Computed values

Hg3Zn3Se4Te2 (space group Cm, monoclinic) by DFT (PBEsol) -> unit cell volume 655.9 Å³, number of atoms in the cell 24, volume per atom 27.33 Å³
CuNi4Se8 (space group F-43m, cubic) by r2SCAN meta-GGA -> volume of the unit cell (Z = 4) 996.3 Å³
HfGeSi2O8 (space group I-4m2, tetragonal) by vdW-DF2 -> unit cell volume (24 atoms) 264.6 Å³
PbGe (space group P3m1, trigonal) by DFT (PBEsol) -> volume of the unit cell (6 atoms) 172.5 Å³, volume per atom 28.75 Å³
Au4Si (space group I-42m) by PET-OMat-S (machine-learned potential) -> volume of the conventional unit cell 184.8 Å³, number of formula units Z 2
In4AlP5 (space group R3m, rhombohedral) by r2SCAN meta-GGA -> conventional cell volume (hexagonal axes) 739.8 Å³, number of atoms in the cell 30
SnAl2GeO6 (space group R3) by DFT (PBEsol) -> unit-cell volume (hexagonal axes) 307.4 Å³, number of formula units Z 3, volume per atom 10.25 Å³
PbGe7 (space group Pmm2, orthorhombic) by AM05 -> unit cell volume (8 atoms) 202.1 Å³
Sc4Ni2InGe4 (space group C2/m, monoclinic) by r2SCAN meta-GGA -> unit cell volume (Z = 2) 380.4 Å³
carbon dioxide (space group Fm-3m, cubic) by SevenNet-l3i5 (machine-learned potential) -> cell volume V (Z = 4) 88.41 Å³
GdYO2Se (space group P3m1, trigonal) by r2SCAN meta-GGA -> conventional cell volume 88.35 Å³, number of atoms in the cell 5
silicon diselenide (space group I-42d, tetragonal) by WC -> unit cell volume (12 atoms) 303.7 Å³
magnesium antimonide (space group P-3m1, trigonal) by HSE06+D3 -> conventional cell volume 122.5 Å³, number of formula units Z 1
B2AsSb (space group P3m1) by WC -> unit cell volume 64.42 Å³, number of formula units Z 1
ScTiNi2 (space group P4/mmm, tetragonal) by r2SCAN meta-GGA -> volume of the conventional unit cell (4 atoms) 58.41 Å³, volume per atom 14.60 Å³
K3RbSeTe4 (space group R3m, rhombohedral) by MACE-MPA-0 (machine-learned potential) -> unit cell volume (hexagonal axes) 1226 Å³, number of atoms in the cell 27, volume per atom 45.41 Å³